Simulation summary

[DFT-r2SCAN] BaMg3GeN4 in Cm, for T = 300 K: size of cubic forces relative to harmonic forces in per cent for classical thermal motion = 16, percentage contribution of four-phonon processes to the scattering of heat-carrying phonons = 6, tunnelling contribution as a percentage of thermal conductivity = 3
[r2SCAN with HSE06 band edges] MoIr3/AlAs(110) Schottky junction (remark: this method failed its lab check): Schottky barrier to the conduction band = 0.77 eV, Schottky barrier to the valence band = 1.23 eV
[DFT-HSE06] NiIn2Te4 in I-4, neutral Ni_In (site 1 of 2), supercell of 35 atoms: electronic DOS in a window of about ±0.4 eV centered on the Fermi energy = 0.557 states/eV per atom
[DFT-r2SCAN] RuAu3 in Pm-3m, lattice parameters set to RuPt3 values: lowest optical phonon frequency at Γ (imaginary shown as negative) = 116.7 cm⁻¹, electron-phonon coupling parameter = 0.343, 300 K electron mean free path = 5.263 nm
[DFT-PBEsol] MgHgZn2Se4 in P-4m2, (001) plane strained biaxially by -4.5%: theoretical band gap = 0.61 eV
[r2SCAN+rVV10] Ag2PoBr8 in C2/m: formation energy from the elements = -0.34 eV per atom
[r2SCAN+rVV10] FeGeO3 clinopyroxene (001) surface in C2/c, 5.0 Å thick film: highest spin magnetic moment among all atomic sites = 3.436 μ_B
[r2SCAN + SOC] HfZr2Se6 in P-3m1, p-type conduction (remark: The undoped crystal's own electrons and holes change the coefficient by 10 μV/K or more up to 10¹⁸ per cm³ at 600 K and up to 10¹⁹ at 900 K, and the second set's often at heavier doping and lower temperature too. Those values hang on the gap, and on giving electrons and holes the same relaxation time. r2SCAN usually makes a gap too narrow. HSE06 gives these bands a gap of 0.82 eV): Seebeck coefficient S at T = 900 K and doping concentration 1e+18 cm⁻³ = 27 μV K⁻¹, Seebeck coefficient S at T = 900 K and doping concentration 1e+19 cm⁻³ = 196 μV K⁻¹, Seebeck coefficient S at T = 900 K and doping concentration 1e+20 cm⁻³ = 244 μV K⁻¹, Seebeck coefficient S at T = 900 K and doping concentration 1e+21 cm⁻³ = 86 μV K⁻¹
[DFT-r2SCAN] Ca2Pt2Cd in Immm: calculated density = 8.688 g/cc, mean NN distance = 2.816 angstrom, lattice constant a = 4.432 angstrom, length of lattice vector b = 5.891 angstrom, unit cell dimension c = 8.532 angstrom, mean interatomic distance between cadmium and its 4 nearest neighbouring atoms = 2.746 angstrom
[r2SCAN + SOC] TlYSiS4 in P21/m: valence-band spin splitting = 0.00 meV, valence-band linear Rashba/Dresselhaus spin-splitting coefficient = 0.00 eV Å, conduction band spin-splitting energy = 0.00 meV, SOC-induced spin-splitting parameter α (conduction band) = 0.00 eV Å
[r2SCAN+rVV10] LaGaBiSb in C2221: bulk modulus K = 61 GPa
[DFT-r2SCAN] Ca4PdAg3 in P4/mmm: ħω_p (intraband, unscreened) = 5.64 eV, smallest principal value of unscreened ħω_p = 5.39 eV, first (lowest) plasmon energy = 10.28 eV, Q_LSP (−ε′/ε″) at 633 nm = 1.4, percentage of solar radiation absorbed by an opaque slab = 28 %, light transmittance τv of a 10 nm layer = 51 %
[DFT-r2SCAN] ZrCr3Ge2 in P63/mmc: N(EF) = 0.41 per eV per atom
[DFT-r2SCAN] Ga4Sn in C2/m: ε1 at 633 nm = -31, imaginary part of the dielectric function at 633 nm = 28
[DFT-r2SCAN] MnZr3Se6 in R-3: mean atoms-in-molecules (AIM) charge on Mn = 1.09 e, mean atoms-in-molecules (AIM) charge on Zr = 1.88 e, mean atoms-in-molecules (AIM) charge on Se = -1.12 e
[DFT-r2SCAN] MgS2 in Pa-3, at 600 K: ω at 50% κph accumulation = 96 cm⁻¹, ω at 90% κph accumulation = 211 cm⁻¹
[r2SCAN+rVV10] C6H8N2NiO4S in Cmcm: formation energy relative to the convex hull = 160 meV per atom, cohesive energy (E_coh) = 4.78 eV per atom, calculated density = 2.34 g/cc
[HSE06 + SOC] Zn2Sn2AsP3 in C2: ratio of electrical conductivity to relaxation time along the highest-conductivity axis at 900 K without doping = 0.0010 ×10¹⁸ per Ω m s, σ/τ (no doping, second principal direction, T = 900 K) = 0.00093 ×10¹⁸ per Ω m s, undoped conductivity-to-relaxation-time ratio in the third most conductive principal direction at 900 K = 0.00082 ×10¹⁸ per Ω m s
[AM05] La3FeBi in R3m: electronic DOS in a window of about ±0.4 eV centered on the Fermi energy = 0.777 states/eV per atom
[r2SCAN with HSE06 band edges] alpha-Y2TiO5, Y_i, growth conditions most conducive to defect formation (remark: further charges may be stable): defect formation energy at the valence band maximum (q = +3) = -8.13 eV, defect formation energy at the valence band maximum (q = +2) = -4.48 eV
[r2SCAN+U] 12R-Ba4CeMn3O12: formation energy relative to the convex hull = 0.0 meV per atom, calculated density = 6.19 g/cc
[DFT-r2SCAN] BaSr3Sn2 in Pmc21: electron occupation of the 5p subshell per barium atom = 6.0, occupied Ba 5p band center relative to the valence band maximum = -14.02 eV, electron occupation of the 5s subshell per tin atom = 1.7, occupied Sn 5s band center relative to the valence band maximum = -6.32 eV, electron occupation of the 5p subshell per tin atom = 4.5, occupied Sn 5p band center relative to the valence band maximum = -0.88 eV
[DFT-HSE06] Al2AsP in P-4m2, C_As: acceptor ionization energy (0/-) = 0.07 eV, transition level ε(0/-) measured down from the CBM = 1.85 eV
[MACE-MPA-0 (machine-learned potential)] Al3B2P4Sb in R3m: lowest optical phonon frequency at Γ (imaginary shown as negative) = 43.24 cm⁻¹